Crystal & Symmetry & Method & λ at the reflectance dip [nm] & dip reflectivity R_dip [%] \\
\hline
FeNiPt2 & P4/mmm, #123 & r²SCAN & 640 & 63 \\
Li2Ta3N5 & C2/m, #12 & r²SCAN & 460 & 23 \\
YVSi & P4/nmm, #129 & r²SCAN & 400 & 38 \\
Li3Tl & Fm-3m, #225 & r²SCAN & 490 & 10 \\
RuRhIn2 & Fm-3m & r²SCAN & 490 & 40 \\
Sc2Pd3Ga & P-3m1, #164 & r²SCAN & 460 & 30 \\
HfNbRh6 & P4/mmm, #123 & r²SCAN & 450 & 57 \\
Ni4AuZn3 & Pmma & r²SCAN & 390 & 42 \\
CsTlPbBi2 & I-4m2 & r2SCAN+rVV10 & 520 & 45 \\
TaRhAu & Imm2 & r²SCAN & 720 & 43 \\
heazlewoodite-type nickel subselenide & - & r²SCAN & 440 & 50 \\
YMg8Ag4 & I4/mmm, #139 & r²SCAN & 520 & 58 \\